First-principles data

[optPBE-vdW] Ge₄Se₃Te (space group Pm, monoclinic): unit cell volume = 213.4 Å³, number of formula units Z = 1
[optB86b-vdW] TiAuZnSn (space group Pmmm, orthorhombic): volume of the conventional unit cell = 69.91 Å³, number of atoms in the cell = 4
[r²SCAN] silicon diselenide (space group I-42d, tetragonal): unit cell volume (12 atoms) = 317.5 Å³
[GGA-PBEsol] LaBiSc2O6 (space group I-42m): unit cell volume = 258.3 Å³, number of formula units Z = 2, volume per atom = 12.92 Å³
[MACE-MPA-0+D3(BJ) (machine-learned potential)] WSeTe (space group R3m, rhombohedral): unit cell volume (hexagonal axes, Z = 3) = 197.8 Å³
[GGA-PBEsol] RbAgC₂ (space group P4₂/mmc, tetragonal): unit cell volume (8 atoms) = 209.6 Å³
[r²SCAN] Hf3Pd2Sn3 (space group P-62m): unit-cell volume (8 atoms) = 162.0 Å³
[r²SCAN] ordered Sc₀.₂Ga₀.₈N (space group I-4m2, tetragonal): unit cell volume (20 atoms) = 239.2 Å³